Computed values

Within rev-vdW-DF2, NbTe2 (space group R-3c) is found to have a unit-cell volume (hexagonal axes, 234 atoms) of 6568 Å³ and a volume per atom of 28.07 Å³.
SrWO4 (space group P2/c) was studied in MACE-MPA-0+D3(BJ) (machine-learned potential), where its unit cell volume equals 171.9 Å³, its number of atoms in the cell equals 12 and its volume per atom equals 14.32 Å³.